First-principles data

CaMoF6 in No. 148
functional: r2SCAN+U
mean atomic spin moment of molybdenum including its induced spin density: 2 μ_B